Compound; Symmetry; Functional; Result
SnSi4C5; I-4m2; DFT-PBE; "conventional cell volume 230.6 Å³; number of atoms in the cell 20"
Mn2P2As3Cl3; P31m; rev-vdW-DF2; unit cell volume (10 atoms) 211.0 Å³
Y2TeSe; P4mm; DFT-r2SCAN; "cell volume V 107.5 Å³; number of formula units Z 1"
WAl; Cmmm; WC; "cell volume 60.66 Å³; number of formula units Z 2"
InAgCs2Br3Cl3; Cmmm; DFT-r2SCAN; "unit-cell volume 1290 Å³; number of formula units Z 4; volume per atom 32.24 Å³"
La3Ti2AlO9; P4/mmm; MACE-MPA-0 (machine-learned potential); "volume of the unit cell (Z = 1) 179.5 Å³; volume per atom 11.97 Å³"
SrCuCrS3; P21/m; DFT-r2SCAN; "volume of the conventional unit cell 229.8 Å³; number of formula units Z 2; volume per atom 19.15 Å³"
Ni5Sc6Ge; Cmmm; DFT-r2SCAN; "cell volume 386.4 Å³; number of formula units Z 2"
VCaS3; Pnma; r2SCAN+rVV10; unit cell volume (Z = 4) 376.2 Å³
SnCaBa2S4; P2/m; DFT-PBEsol; "unit cell volume 218.8 Å³; number of atoms in the cell 8"
Sn3CuRh; I4mm; DFT-r2SCAN; "unit cell volume (Z = 2) 201.5 Å³; volume per atom 20.15 Å³"
GeSi7; R3; GFN1-xTB (tight binding); "unit cell volume (hexagonal axes) 491.8 Å³; number of formula units Z 3"
Sn2NaAs2; R-3m; DFT-r2SCAN; unit cell volume (hexagonal axes, Z = 3) 389.4 Å³
rhombohedral tungsten disulfide; -; PBE+D3(BJ); "unit-cell volume (hexagonal axes) 156.2 Å³; number of formula units Z 3"
In3GaAs3Sb; P3m1; DFT-HSE06; conventional cell volume (8 atoms) 229.6 Å³
In4Sr4Ba5; Cm; DFT-r2SCAN; unit cell volume (26 atoms) 1146 Å³